Calculated properties

formula, space group, case, method, remark, result
Mn7C3, Pnma, "neutral Mn vacancy, site 8d at 0.25 0.56 0.02, Mn-rich", r²SCAN, -, unrelaxed E_form 1.69 eV; total magnetic moment change ΔM 4.9 μB
SrCaZnP2, "Cmc21, orthorhombic", Li-for-Sr substitution, HSE, -, (-1/0) charge transition level above the VBM 0.02 eV; (-1/0) charge transition level below the CBM 0.98 eV
CsNaPH, "P3m1, trigonal", -, MACE-MPA-0 (machine-learned potential), -, E_f -0.36 eV/atom
Pt3Lu/Al2O3 interface, -, -, r²SCAN, a learned potential made the glass, separated-electrode WF 4.078 eV; unrelaxed work of adhesion 1.645 J/m^2
Ba4Ga3Si, "Pmm2, orthorhombic", -, r²SCAN, -, density of states at the Fermi level 0.40 per eV per atom
arupite (Ni3(PO4)2·8H2O), -, at 300 K, r²SCAN+U+rVV10, -, phononic part of the thermal conductivity 4.9 W/m-K; isotope-pure lattice thermal conductivity (LTC) 5.0 W/m-K; κ_L at 100 nm grain size 3.8 W/m-K; phononic thermal diffusivity 1.8 mm²/s; C_V 2.69 MJ/(m³ K)
Ti2MnNiSi2, Pmn21, (120) surface, r²SCAN+rVV10, -, surface energy γ 2.29 J/m^2
SrNi2As2, "I4/mmm, tetragonal", "neutral Ni vacancy, Ni-rich", r²SCAN, -, E_form 0.56 eV
Ti3Si5C8, "Cm, monoclinic", "Al-for-Si substitution (site 5 of 5), 1 in 10", r²SCAN, -, substitutional energy 1.40 eV
Rb2BeGeSe4, "Fddd, orthorhombic", -, r²SCAN+rVV10, -, unsigned quadrupole coupling constant (QCC) of Be 0.062 MHz; highest pure quadrupole resonance frequency of beryllium 0.033 MHz; EFG tensor eigenvalue V_zz for Ge -0.21 ×10²¹ V/m²; η_Q(Ge) 0.67; unsigned quadrupole coupling constant (QCC) of Ge 0.974 MHz; highest pure quadrupole resonance frequency of germanium 0.156 MHz
SnTeS4, -, "neutral Te on the S site (next to 1 Sn and 2 Te) in a sheet, 36-atom cell", HLE16, doubtful, ionization energy 7.65 eV
CdIn4P4Se, "R3m, rhombohedral", -, HSE, -, E_f -0.41 eV/atom
YPS, "Pnma, orthorhombic", -, r²SCAN, -, EFG tensor eigenvalue V_zz for P -11.1 ×10²¹ V/m²; η_Q(P) 0.60
Ag2MgGeS4, Pc, -, r²SCAN, -, shear modulus 16 GPa; elastic modulus (E) 45 GPa
ScVO2(SeO3)2, P21/c, "N on O's site, site 4e at 0.5 0.57 0.97", r²SCAN with HSE06 band edges, -, emission linewidth at room temperature for electron capture by the 0 charge state 0.64 eV
Cs2Zr7CCl18, "R-3, rhombohedral", -, HSE, -, theoretical E_g 0.67 eV
Hf4N3F2, "P-3m1, trigonal", -, "r²SCAN+D4, with independent particles", -, imaginary part of the film's refractive index at 193 nm 0.85; real part of the film's complex refractive index at 193 nm 2.13
RbSr2NbO5, "Immm, orthorhombic", -, r²SCAN, -, mean atomic volume 16.1 A^3/atom
half-Heusler TiPdSn, "F-43m, cubic", at 300 K, r²SCAN, -, phonon frequency below which 50% of the heat is carried 59 cm^-1; phonon frequency below which 90% of the heat is carried 116 cm^-1
FrAgInF6, P-1, -, r²SCAN, -, E_hull 16 meV per atom; density 5.51 g/cc; SOC-corrected formation energy -2.377 eV/atom
elpasolite Rb2NaFeF6, -, -, r²SCAN+U, -, compression modulus 48 GPa
Ca3AuSn2, "P4/mmm, tetragonal", -, r²SCAN, -, resistivity–mean free path product along the worst axis 36.1 ×10⁻¹⁶ Ω m²
MnOF, "C2/m, monoclinic", -, HSE, -, theoretical E_g 3.03 eV
ZrV4W, "F-43m, cubic", at 9 GPa, optB88-vdW, -, density of states within about 0.2 eV of the Fermi energy 1.367 states/eV per atom